Within DFT-r2SCAN, HfAgGe₂O₇ (C2) is found to have a CBM effective mass of 9.10 m_0.
Within r2SCAN with HSE06's shift, a-Si₂₆Sb₅Te₅₁Se₁₈ (at.%) (remark: a learned potential made the glass; this method failed a lab check: Tauc gap, between like materials) is found to have a theoretical Tauc bandgap Eg of 1.31 eV.
Negative charge carriers (e⁻) in langasite-type TaGa₃Ba₃Si₂O₁₄ was studied in HSE06+SOC, where its thermopower at 600 K for a doping level of 1e+18 cm⁻³ equals -549 μV/K, its thermopower at 600 K for a doping level of 1e+19 cm⁻³ equals -353 μV/K, its thermopower at 600 K for a doping level of 1e+20 cm⁻³ equals -176 μV/K and its thermopower at 600 K for a doping level of 1e+21 cm⁻³ equals -62 μV/K.
Within DFT-HSE06, MoV₂Se₄Te₂ (P6̄m2) is found to have a density of electronic states g(E) within roughly 0.2 eV on either side of the Fermi level of 0.173 states/eV per atom, a spin polarization around the Fermi energy of 38.28 % and a largest single-site spin moment (m_max) of 1.359 Bohr magnetons.
a-SnO₂–MgO–SiO₂ (66 mol% SnO₂, 25 mol% MgO, 9 mol% SiO₂) was studied in r2SCAN+rVV10 (remark: a learned potential made the glass), where its density equals 5.57 g/cm³.
CuPd₂Mg₃Y₃ (P6̄2m) was studied in DFT-r2SCAN, where its Y-site Vzz equals 3.25 ×10²¹ V/m², its EFG asymmetry parameter η at the Y site equals 0.55, its Mg-site Vzz equals -0.23 ×10²¹ V/m², its EFG asymmetry parameter η at the Mg site equals 0.03, its abs(CQ) for Mg equals 1.09 MHz and its highest ν_NQR(Mg) equals 0.327 MHz.
Within DFT-r2SCAN, Nb5Cr4Fe (P4/mmm) (remark: metallic, and in good metals electrons carry most of the heat) is found to have a B/G ratio of 2.97, a longitudinal acoustic velocity of 5.68 km s⁻¹, a shear wave velocity of 2.74 km s⁻¹, a Debye sound velocity vD of 3.08 km s⁻¹, a Debye temperature θD of 373 K and a minimum phonon thermal conductivity of 1.0 W/mK.
Within r2SCAN+rVV10, Ca₂GeBr₆ (P3̄1m) is found to have a CBM effective mass of 1.50 m_0.
Sr3LaFe2O8 (Amm2) was studied in r2SCAN+U shifted to the HSE06 gap, where its long-wavelength index of refraction equals 2.85, its ε_inf equals 8.12, its static electronic birefringence equals 0.939, its 589 nm birefringence equals 1.506 and its energy at which direct absorption first reaches 1 per micrometre equals 1.15 eV.
Within DFT-HSE06, HfMnIrRh (F-43m) is found to have a second-order elastic constant C44 of 117.2 GPa, a largest single-site spin moment (m_max) of 4.344 Bohr magnetons, a Poisson's ratio (Hill) of 0.319, an isotropic aggregate VP of 4.733 km s⁻¹, a transverse acoustic velocity vT in polycrystalline form of 2.439 km s⁻¹ and a Debye temperature from elastic constants of 323.6 K.
Within HSE06+D3(BJ), C₁₂H₁₂Cl₄AuN₂ (P1̄) (P = 2 GPa) is found to have a theoretical band gap of 0.00 eV.
The (101) surface of BaLaCuS3 (Pnma) (ending in S over S, from the bulk band edges) was studied in DFT-r2SCAN, where its CBM depth below vacuum equals 3.78 eV.
PdIn10S10 (Pbam) was studied in DFT-HSE06, where its theoretical band gap equals 0.32 eV.
a CuBaSeF(100) slab (P4/nmm) (outermost layer CuBaSeF, subsurface CuBaSeF, from the bulk band edges) was studied in DFT-HSE06, where its CBM depth below vacuum equals 1.21 eV.
a Ca₄Sb₂S(110) slab (I4̄2d) (outermost layer Ca (out of CaSb), subsurface Ca, Sb (out of CaSb) and S, from the bulk band edges) was studied in DFT-HSE06, where its CBM depth below vacuum equals 0.84 eV.
Cu₂Y₅ (C2/c) was studied in DFT-r2SCAN, where its nearest-neighbour Y–Cu distance equals 2.79 Å.
GaAu₁₁Y (C2/m) was studied in DFT-r2SCAN, where its Ga 4p orbital occupancy per atom equals 2.6 and its gallium 4p band centre (filled states only, Fermi level at zero) equals -4.50 eV.
Within DFT-PBEsol, an AlAuTa₂(110) slab (P4mm) (6.0 Å thin film) is found to have a surface energy per unit area of 2.09 J/m2.
AlNiU (P6̄2m) was studied in DFT-r2SCAN, where its Drude plasma energy ħΩ_p equals 1.63 eV, its square root of the mean-square Fermi velocity equals 1.91 ×10⁵ m/s, its product of electrical resistivity ρ and carrier mean free path λ equals 37.5 ×10⁻¹⁶ Ω m², its lowest plasma frequency ωp equals 1.30 eV, its maximum plasma energy ħω_p equals 2.15 eV and its resistivity–mean free path product along the best axis equals 20.0 ×10⁻¹⁶ Ω m².
Si substituting for Ge in Be2SnGeP4 (I-4) (1 in 4) was studied in DD-r2SCANH, where its theoretical maximum gap around the Fermi energy equals 1.674 eV and its theoretical highest occupied to lowest unoccupied eigenvalue gap equals 1.674 eV.
In3Ga5P8 (Cm) was studied in DD-r2SCANH, where its theoretical maximum gap around the Fermi energy equals 1.794 eV and its theoretical highest occupied to lowest unoccupied eigenvalue gap equals 1.794 eV.
Within DFT-r2SCAN, Sn₃CoBa (I4mm) (remark: metallic, and in good metals electrons carry most of the heat) is found to have a B/G ratio of 1.63, a longitudinal acoustic velocity of 3.74 km s⁻¹, a shear wave velocity of 2.17 km s⁻¹, a Debye sound velocity vD of 2.41 km s⁻¹, a Debye temperature θD of 244 K and a minimum phonon thermal conductivity of 0.52 W/mK.
Within r2SCAN+rVV10, a film of ErAs(100) (Fm3̄m) on ZnTe(100) (F4̄3m) (remark: this method failed a lab check: work of separation) is found to have a work of separation W_sep of 0.64 J/m2.
Within DFT-r2SCAN, MnMoTa₄ (P4/mmm) is found to have a density of states at the Fermi level with spin-orbit coupling of 0.59 per eV per atom.